GFN1-xTB (tight binding) predicts that Si3 Sn1 in P-4m2 has a unit cell volume (4 atoms) of 96.45 Å³. DFT (PBE) gives layered hexagonal AlN in P6_3/mmc a unit cell volume of 39.83 Å³ and a number of formula units Z of 2. DFT (PBEsol) gives Ga3 Nb2 Si1 in Fddd a unit cell volume (48 atoms) of 750.6 Å³. optB88-vdW gives Hf1 S1 Se1 in C2/m a unit cell volume (Z = 4) of 285.8 Å³. HSE06 hybrid DFT gives AlB2-type TiB2 a unit cell volume of 25.14 Å³ and a number of formula units Z of 1. HSE06 hybrid DFT gives Ca2SnGeAs4 in I-4 a volume of the unit cell of 444.2 Å³ and a number of atoms in the cell of 16. MACE-MPA-0 (machine-learned potential) gives NiAs-type AlAs in P6_3/mmc a conventional cell volume (4 atoms) of 74.21 Å³. r2SCAN+rVV10 predicts that F8 Hf1 Pd1 in C2/c has a volume of the unit cell (40 atoms) of 500.0 Å³. MACE-MPA-0 (machine-learned potential) gives As1 Li3 O4 in Pmn2_1 a volume of the conventional unit cell (16 atoms) of 176.8 Å³ and a volume per atom of 11.05 Å³. MS2 predicts that Cr1 H6 Li1 Rb2 in P-3m1 has a unit cell volume (Z = 1) of 152.1 Å³. r2SCAN meta-GGA gives rock-salt ZrN a volume of the conventional unit cell of 96.56 Å³ and a number of formula units Z of 4. r2SCAN meta-GGA gives Cu1 O3 Zn3 in Cmc2_1 a volume of the unit cell of 1651 Å³ and a number of atoms in the cell of 140. r2SCAN meta-GGA predicts that Ag1 F9 K3 Mg2 in C2/m has a cell volume of 413.7 Å³, a number of atoms in the cell of 30 and a volume per atom of 13.79 Å³. vdW-DF-cx predicts that Ag2BiScSe4 in Amm2 has a unit cell volume of 429.3 Å³ and a number of formula units Z of 2. DFT (PBEsol) predicts that C4 Ge1 Si3 Sn2 in R3m has a unit-cell volume (hexagonal axes) of 431.5 Å³, a number of atoms in the cell of 30 and a volume per atom of 14.38 Å³. r2SCAN meta-GGA predicts that TaNbMo8 in Cmmm has a unit cell volume (20 atoms) of 321.5 Å³.